Calculated properties

Formula & Symmetry & Theory & Remark & Result \\
\hline
orthorhombic BaPd$_{2}$As$_{2}$ & Fmmm, orthorhombic & PET-OMat-S (machine-learned potential) & - & conventional cell volume 432.7 Å³; number of atoms in the cell 20 \\
rock-salt barium sulfide & Fm$\bar{3}$m, cubic & PBE+D3(BJ) & - & volume of the unit cell 264.2 Å³; number of formula units Z 4; volume per atom 33.02 Å³ \\
gallium nitride & - & DFT-LDA & - & unit cell volume (Z = 2) 44.36 Å³ \\
monoclinic NaV$_{3}$Se$_{4}$ & C2/m, monoclinic & r2SCAN meta-GGA & - & unit cell volume 308.6 Å³; number of formula units Z 2 \\
Heusler Ni$_{2}$MnSn & - & r2SCAN meta-GGA & - & cell volume V 218.1 Å³; number of atoms in the cell 16 \\
orthorhombic In$_{2}$AlP$_{2}$Sb & Imm2, orthorhombic & r2SCAN meta-GGA & - & volume of the unit cell 321.0 Å³; number of atoms in the cell 12 \\
orthorhombic tellurium & Fmmm, orthorhombic & rev-vdW-DF2 & - & volume of the conventional unit cell (8 atoms) 249.7 Å³ \\
Li2BaSnO4 & I-42m & MACE-MPA-0 (machine-learned potential) & - & cell volume V (Z = 2) 232.2 Å³ \\
NaRu2Ga2C & P4/mmm & r2SCAN meta-GGA & - & cell volume V 92.34 Å³; number of atoms in the cell 6; volume per atom 15.39 Å³ \\
cubic lanthanum oxyfluoride & F$\bar{4}$3m, cubic & OFR2 & - & cell volume V 184.3 Å³; number of atoms in the cell 12; volume per atom 15.36 Å³ \\
tetragonal YNiHgGe$_{2}$ & I$\bar{4}$m2, tetragonal & DFT-LDA & - & cell volume V 176.5 Å³; number of formula units Z 2 \\
tetragonal Ni$_{5}$GeP & P4/mmm, tetragonal & r2SCAN meta-GGA & - & volume of the conventional unit cell 78.82 Å³; number of atoms in the cell 7; volume per atom 11.26 Å³ \\
monoclinic Ge$_{7}$SSe$_{3}$Te$_{3}$ & Cm, monoclinic & DFT (PBEsol) & - & unit cell volume (28 atoms) 657.7 Å³ \\
orthorhombic carbon diselenide & C222$_{1}$, orthorhombic & SevenNet-l3i5+D3(BJ) (machine-learned potential) & doubtful: it relaxed to a cell whose proportions differ from the given one's by over 8% & unit cell volume (Z = 8) 458.5 Å³; volume per atom 19.10 Å³ \\
RuCu3Al3 & R3m & r2SCAN meta-GGA & - & conventional cell volume (hexagonal axes) 280.7 Å³; number of formula units Z 3 \\
trigonal La$_{3}$ScS$_{6}$ & P3m1, trigonal & r2SCAN meta-GGA & - & unit cell volume 251.6 Å³; number of atoms in the cell 10; volume per atom 25.16 Å³ \\